First-principles data

1. MoPaGaO6 (space group P4_2nm): r²SCAN unit cell volume 218.0 Å³, number of atoms in the cell 18
2. GaCu2Ag (space group F-43m): PET-OMat-S (machine-learned potential) unit cell volume 227.9 Å³, number of atoms in the cell 16
3. LiAsF6·3H2O (space group P6_3mc): r²SCAN+rVV10 unit cell volume 312.8 Å³, number of formula units Z 2
4. HfBaSb2S6 (space group R3): r²SCAN conventional cell volume (hexagonal axes) 825.9 Å³, number of atoms in the cell 30
5. VTi2B6 (space group R-3m): PET-OMAD-S (machine-learned potential) volume of the unit cell (hexagonal axes) 219.3 Å³, number of atoms in the cell 27, volume per atom 8.123 Å³
6. Na2TlPSe4 (space group I-42m): HSE unit cell volume (Z = 2) 461.3 Å³
7. Ru7Co (space group P4/mmm): MACE-MPA-0 (machine-learned potential) unit-cell volume (Z = 1) 109.1 Å³
8. K7SbS6 (space group R3): r²SCAN cell volume V (hexagonal axes) 1400 Å³, number of atoms in the cell 42
9. SiC (silicon carbide) (space group Imm2): SevenNet-0 (machine-learned potential) unit cell volume (Z = 6) 126.0 Å³
10. Ti2Al (space group P63/mmc): GGA-PBEsol unit cell volume 96.54 Å³, number of formula units Z 2
11. TiO2 (titanium dioxide) (space group P3_221): GFN1-xTB (tight binding) cell volume V (9 atoms) 153.1 Å³
12. Ba3IrO5 (space group C2/c): r²SCAN+rVV10 volume of the conventional unit cell 1796 Å³, number of atoms in the cell 108
13. Mg7Cu2O9 (space group I4/mmm): r²SCAN+U unit-cell volume (Z = 6) 1013 Å³, volume per atom 9.380 Å³
14. SnThCs2S4 (space group P2/m): r²SCAN unit cell volume 254.1 Å³, number of atoms in the cell 8
15. Cu3Ba2O5 (space group Immm): r²SCAN cell volume (20 atoms) 275.9 Å³
16. LiNaSe (space group F-43m): GGA-PBE volume of the conventional unit cell 273.5 Å³, number of formula units Z 4
17. Al3Ga3NP5 (space group Cm): MACE-MPA-0+D3(BJ) (machine-learned potential) unit-cell volume 444.0 Å³, number of atoms in the cell 24
18. WNbSe4 (space group Pm): HSE06+D3(BJ) conventional cell volume (Z = 1) 116.5 Å³
19. AgFeS2 (silver iron sulfide) (space group R3m): r²SCAN conventional cell volume (hexagonal axes, Z = 3) 251.3 Å³
20. Zr4C2SO (space group R-3m): SevenNet-l3i5 (machine-learned potential) unit-cell volume (hexagonal axes) 343.9 Å³, number of atoms in the cell 24
21. FeCuLa2O6 (space group P2_1/c): r²SCAN+U conventional cell volume 237.2 Å³, number of atoms in the cell 20
22. rock-salt hafnium nitride: DFT-LDA volume of the conventional unit cell (Z = 4) 89.22 Å³, volume per atom 11.15 Å³
23. HgRu2Ba2As2 (space group I4/mmm): r²SCAN unit cell volume 357.4 Å³, number of formula units Z 2
24. BaB2O4 (BBO) (space group Aea2): r²SCAN volume of the unit cell (28 atoms) 395.4 Å³
25. C7H6N4Se (space group P-1): r²SCAN+D3(BJ) unit-cell volume 392.6 Å³, number of atoms in the cell 36
26. Sn2Ca2SiP (space group P4mm): PET-MAD-S 1.6 (machine-learned potential) conventional cell volume (6 atoms) 159.7 Å³, volume per atom 26.62 Å³
27. NiCo5Fe6 (space group P-3m1): SevenNet-l3i5 (machine-learned potential) volume of the conventional unit cell (Z = 1) 138.1 Å³
28. GeSeS (space group P21/c): r²SCAN cell volume V (Z = 4) 329.9 Å³
29. C12H20Ca2CuN6O22 (space group P-1): r²SCAN+U+rVV10 cell volume V 588.4 Å³, number of formula units Z 1
30. Co24TaSe50 (space group C2/m): r²SCAN+rVV10 unit cell volume 2704 Å³, number of formula units Z 2
31. Ga2NiRh4Sb (space group Pbam): GGA-PBE unit-cell volume (Z = 2) 236.0 Å³, volume per atom 14.75 Å³
32. Ca2HgI4 (space group R-3m): vdW-DF2 cell volume (hexagonal axes) 949.2 Å³, number of formula units Z 3